First-principles data

| formula | space group | functional | result |
|---|---|---|---|
| Pt8GeSi7 | Pm | PET-OMat-S (machine-learned potential) | cell volume V 248.0 Å³; number of formula units Z 1; volume per atom 15.50 Å³ |
| MnFe2Pt3 | P4/mmm | GGA-PBE | cell volume V (6 atoms) 85.90 Å³; volume per atom 14.32 Å³ |
| BaCd₂Sb₂ | No. 69 | MACE-MPA-0 (machine-learned potential) | cell volume V (Z = 4) 647.0 Å³ |
| Ni₅AgP | No. 123 | r²SCAN | cell volume V 83.14 Å³; number of atoms in the cell 7 |